DFT results

With r2SCAN+rVV10, we obtain for PaOBrCl in #160 a protactinium site moment of 0.65 μB.

Calculations on C7H5NO5 in #2 with r2SCAN+rVV10 yield a H–O nearest-neighbor distance of 0.99 Å, a C–H nearest-neighbor distance of 1.08 Å, an O–N nearest-neighbor distance of 1.23 Å, a C–O nearest-neighbor distance of 1.24 Å and a nearest-neighbour C–C distance of 1.37 Å.

Calculations on Sr3Ga10GeO20 in #12 with DFT-r2SCAN yield a calculated bandgap energy of 3.42 eV.

Calculations on La6RhPd5 in #71 with DFT-r2SCAN yield a La 5d projected DOS at the Fermi level (states/eV per La atom) of 0.85, a La 4f projected DOS at the Fermi level (states/eV per La atom) of 0.095, a Rh 4d projected DOS at the Fermi level (states/eV per Rh atom) of 0.28 and a Pd 4d projected DOS at the Fermi level (states/eV per Pd atom) of 0.16.

With DFT-r2SCAN, we obtain for CaSeO4 in #141 a frequency of the lowest Γ-point optical mode (negative values denote imaginary frequencies) of 63.49 cm^-1, an isotropic average of the lattice thermal conductivity tensor at 300 K of 5.998 W/(m·K), a lattice thermal conductivity perpendicular to the c axis at 300 K of 5.332 W/(m·K), a κL along the c axis at 300 K of 7.331 W/(m·K) and a κl,avg (300 K, no isotope scattering) of 6.050 W/(m·K).

With DFT-r2SCAN, we obtain for AgSn(SO4)2 in #148 an unsigned on-site spin magnetic moment (Sn, w/ SOC) of 0.22 μB.

Calculations on MgNiIn4 in #140 with DFT-r2SCAN yield a Ni 3d projected DOS at the Fermi level (states/eV per Ni atom) of 0.39, an In 5s projected DOS at the Fermi level (states/eV per In atom) of 0.092 and an In 5p projected DOS at the Fermi level (states/eV per In atom) of 0.35.

With DFT-r2SCAN, we obtain for HfNi4As2 in #136 an interband part of Im ε(ω) at a photon energy of 3 eV of 12 and an interband part of Im ε(ω) at a photon energy of 5 eV of 9.2.

With DFT-r2SCAN, we obtain for the (110) surface of MgTe2O5 in Pbcn (ending in O over Mg, from the bulk band edges) a surface electron affinity χ of 3.36 eV.

Calculations on LaMg4Zn2 in #136 with DFT-r2SCAN yield an interband part of Im ε(ω) at a photon energy of 0.5 eV of 102, an interband part of Im ε(ω) at a photon energy of 0.75 eV of 65, an interband part of Im ε(ω) at a photon energy of 1 eV of 48, an interband part of Im ε(ω) at a photon energy of 1.25 eV of 44, an interband part of Im ε(ω) at a photon energy of 1.5 eV of 39 and an interband part of Im ε(ω) at a photon energy of 2 eV of 18.

Calculations on W3MoO12 in I4mm (at 6 GPa) with MS2 yield a calculated Eg (direct) of 0.533 eV.

With DFT-r2SCAN, we obtain for NdTaO4 in P2/c a Ta–O nearest-neighbor distance of 1.87 Å and a Nd–O nearest-neighbor distance of 2.39 Å.